Computed values

AgZn(SO₄)₂ (C2/m) | r2SCAN shifted to the HSE06 gap | principal refractive index at 589 nm (7° from b) 1.50 | refractive index n at 13° from [100] (λ = 589 nm) 2.28 | n at 589 nm along the indicatrix axis 17° from the crystallographic c axis 2.39
C₅H₈O₅Zn (P2₁/c) | r2SCAN+rVV10 shifted to the HSE06 gap | refractive index n at 27° from [100] (λ = 589 nm) 1.55 | RI at 589 nm (along b) 1.65 | n at 589 nm along the indicatrix axis 15° from the crystallographic c axis 1.66